Computed values

crystal	space group	functional	RPA atomic volume [Å3/atom]
rhombohedral Cs4KBr5	R-3m, no. 166	the RPA on the volume (on PBEsol's orbitals)	44.60